PBEsol+U+V (U and V by linear response) run on KNiCrF6 (F-43m), element: Ni finished: largest atomic magnetic moment from PBEsol+U+V = 2.42 μ_B
PBEsol+U+V (U and V by linear response) run on NaMoO2 (R-3m), element: Mo finished: largest atomic magnetic moment from PBEsol+U+V = 1.73 μ_B
PBEsol+U+V (U and V by linear response) run on Ac2NiPdO6 (R-3), element: Ni finished: largest atomic magnetic moment from PBEsol+U+V = 1.68 μ_B
PBEsol+U+V (U and V by linear response) run on Cu2V2O7 (Fdd2), element: Cu finished: largest atomic magnetic moment from PBEsol+U+V = 0.74 μ_B
PBEsol+U+V (U and V by linear response) run on Ba2CuTcO5 (Pmmm), element: Tc finished: largest atomic magnetic moment from PBEsol+U+V = 1.58 μ_B